At the DFT-r2SCAN level, interstitial Cu in amorphous La2Hf2O7 (mean over sites) (remark: the same calculation in HSE06 failed its lab check; a learned potential made the glass) shows a trap level Et − Ev (3+/2+) of 0.28 eV, a trap level Et − Ev (2+/+) of 1.07 eV, a trap level Et − Ev (+/0) of 3.86 eV, a trap level Et − Ev (0/−) of 2.93 eV and a trap level Et − Ev (+/−) of 3.39 eV.
At the DFT-HSE06 level, a pair made of a C substitutional on N and a vacancy on the Al sublattice (C_N–V_Al) in wurtzite aluminum nitride (P63mc) (remark: C_N–v_Al(-4) may not be converged; C_N–v_Al can rearrange into a lower defect) shows a trap level Et − Ev (3−/4−) of 4.71 eV and a trap depth Ec − Et (3−/4−) of 0.89 eV.
According to r²SCAN with HSE06 band edges, Tl vacancy in TlAlSiO4 (Pnma) (remark: further charges may be stable) has a trap level Et − Ev (0/−) of 1.29 eV and a trap depth Ec − Et (0/−) of 3.53 eV.
According to DFT-HSE06, a Mg substitutional on Li (Mg_Li) in LiBaAs (P-6m2) has a trap level Et − Ev (+/0) of 0.99 eV and a trap depth Ec − Et (+/0) of 0.23 eV.
According to r²SCAN with HSE06 band edges, a P self-interstitial (P_i) in pseudocubic Si3P4 (P-43m) (remark: further charges may be stable) has a trap level Et − Ev (3+/2+) of 0.57 eV, a trap depth Ec − Et (3+/2+) of 0.45 eV, a trap level Et − Ev (2+/+) of 0.61 eV, a trap depth Ec − Et (2+/+) of 0.41 eV, a trap level Et − Ev (+/−) of 0.93 eV and a trap depth Ec − Et (+/−) of 0.09 eV.
At the DFT-HSE06 level, a Pt substitutional on Al (Pt_Al) in amorphous O60Al40 (averaged over sites) (remark: this method failed its lab check; a learned potential made the glass) shows a trap level Et − Ev (+/0) of 1.69 eV, a trap depth Ec − Et (+/0) of 3.78 eV, a trap level Et − Ev (0/−) of 2.48 eV, a trap depth Ec − Et (0/−) of 2.99 eV, a trap level Et − Ev (−/2−) of 4.37 eV and a trap depth Ec − Et (−/2−) of 1.10 eV.
At the DFT-HSE06 level, a F substitutional on O (F_O) in pre-perovskite PTO (8h site at (0.26, 0.55, 0)) (remark: further charges may be stable) shows a trap level Et − Ev (+/0) of 3.01 eV and a trap depth Ec − Et (+/0) of 0.51 eV.
According to DD-RSH-CAM, a vacancy on the O sublattice (V_O) in CaTiGeO5 (C2/c) (4e (0, 0.07, 0.25)) (remark: further charges may be stable; By its imaginary polar vibration the perfect crystal would distort at 0 K, and these numbers are for the undistorted form) has a trap level Et − Ev (2+/+) of 4.54 eV.